When the (110) face of Cs4Na4Sb (I4/m) is calculated with r2SCAN, the work function is 1.84 eV.